InAg2BSe4 (space group I-4) by r2SCAN meta-GGA -> cell volume V 375.8 Å³, number of formula units Z 2, volume per atom 23.49 Å³
InAlI6O18 (space group P3) by SevenNet-0+D3(BJ) (machine-learned potential) -> cell volume 390.8 Å³, number of formula units Z 1, volume per atom 15.03 Å³
Mg3ZrAg4 (space group P4/mmm) by GGA-PBEsol -> volume of the unit cell 146.5 Å³, number of formula units Z 1, volume per atom 18.31 Å³
potassium sodium zinc fluoride KNaZn2F6 (space group Fm-3m) by SCAN -> unit cell volume 514.2 Å³, number of formula units Z 4